{"compound": "monoclinic tantalum pentoxide (111)/trigonal Ho2O2Se(0001) heterointerface", "method": "r2SCAN+rVV10 with HSE06 band edges", "remark": "4f levels left out", "valence offset (film less substrate) [eV]": -2.78, "conduction offset (film less substrate) [eV]": -1.06}
{"compound": "rocksalt barium monoxide", "method": "revPBE+D3", "bulk modulus [GPa]": 70, "experiment": "bulk modulus 66.2 GPa (halite, 298 K, isothermal, K' fixed at 5.7)"}
{"compound": "F6 Li2 Tc1", "space_group": "#162", "method": "DFT-r2SCAN", "electrons per atom (filled shells, Tc 4d)": 4.5, "band centre from the valence band top (filled shells, Tc 4d) [eV]": -3.17, "electrons per atom (filled shells, F 2p)": 5.6, "band centre from the valence band top (filled shells, F 2p) [eV]": -4.04}
{"compound": "Cu1 F3 Fr1", "space_group": "#140", "method": "DFT-r2SCAN", "mean electron effective mass [electron masses]": 4.00}
{"compound": "perovskite dysprosium orthochromite", "system": "at 300 K", "method": "r2SCAN+U", "median free path (heat carriers) [nm]": 94, "median speed (heat carriers) [km/s]": 3.2, "median lifetime (heat carriers) [ps]": 26}
{"compound": "holmium orthoniobate (HoNbO4)", "space_group": "#15", "system": "at 600 K", "method": "DFT-r2SCAN", "lattice thermal conductivity [W/(m K)]": 2.8, "isotopically pure lattice thermal conductivity [W/(m K)]": 2.8, "lattice thermal conductivity in 100 nm grains [W/(m K)]": 2.4, "lattice thermal diffusivity [mm²/s]": 0.87, "isochoric heat capacity [MJ/(m³ K)]": 3.15, "heat capacity weighted anharmonic linewidth percent of frequency": 5.1}
{"compound": "Se4 Sn2 Sr1", "space_group": "#23", "method": "r2SCAN+rVV10", "mean electron effective mass [electron masses]": 0.35}
{"compound": "magnesium manganese(III) oxide (MgMn2O4)", "space_group": "#74", "method": "DFT-HSE06", "computed band gap [eV]": 1.56}
{"compound": "L12 NbRh3 (111) surface", "system": "8.9 Å film", "method": "DFT (LDA)", "work function [eV]": 5.26}
{"compound": "Sn1 Sr4 Te5", "space_group": "#139", "system": "electron transport", "method": "HSE06 + SOC", "Seebeck coefficient at 300 K (doping 1e+18 per cm³) [μV/K]": -395, "Seebeck coefficient at 300 K (doping 1e+19 per cm³) [μV/K]": -198, "Seebeck coefficient at 300 K (doping 1e+20 per cm³) [μV/K]": -56, "Seebeck coefficient at 300 K (doping 1e+21 per cm³) [μV/K]": -34}
{"compound": "Fm-3m Rb2O(110) on Fm-3m CaF2(110)", "method": "r2SCAN+rVV10 with HSE06 band edges", "valence offset (film less substrate) [eV]": 5.10, "conduction offset (film less substrate) [eV]": -1.65}
{"compound": "Al4 Li9 Sn5", "space_group": "#164", "method": "DFT-r2SCAN", "states at Fermi level with spin-orbit coupling [per eV per atom]": 0.19}